Task: estimate the DFT-r2SCAN result for RbLaCu2O4 (P4/mmm).
Answer: unit cell volume 117.4 Å³ and number of atoms in the cell 8